Simulation summary

| formula | symmetry | method | remark | result |
|---|---|---|---|---|
| tetragonal MgZnBe₂Se₄ | I4̄, no. 82 | SG4 | - | mean electronic dielectric constant ε∞ 6.189; orientationally averaged refractive index in the long-wavelength limit 2.488; ne − no -0.036 |
| Mg2CdZnSe4 | R3m | DFT (r2SCAN) | doubtful | mean electronic dielectric constant ε∞ 7.755; orientationally averaged refractive index in the long-wavelength limit 2.785 |